Compound, Space group, Method, Remark, CGeSi3–PbGeSi3 mixing energy (Imm2 endmembers as reference) [meV/atom]
PbCGe2Si6, "Cm, #8", HSE, doubtful: it includes the strain energy of another functional's geometry, 79.04